crystal; symmetry; system; theory; remark; result
orthorhombic Cu2SiSe3; Imm2; -; PBEsol; -; energy of formation -0.27 eV per atom
AlTa4C3 MAX phase; -; dilute Ag dopant; r2SCAN; it replaces Al; "heat of solution at saturation 0.41 eV; change of volume 1.5 Å³ per solute atom"